DFT results

With PBEsol, we obtain for Sr₃Ga₂O₆ (I4/mmm, tetragonal) a K0 of 123 GPa.
Calculations on AgBiMo₂O₈ (I4̄, tetragonal) with r2SCAN yield a K0 of 89 GPa.
With MACE-MPA-0 (machine-learned potential), we obtain for Sn₂TiO₄ (P3̄m1, trigonal) a K0 of 65 GPa.
With PBEsol, we obtain for MgSeO4 (I-4) a K0 of 12 GPa.